crystal  space group  method  surface energy of the lowest termination of the easiest face [J/m²]  work function of the lowest termination of the easiest face [eV]
La2Cu2In  P4/mbm, no. 127  r²SCAN+rVV10  0.99  2.92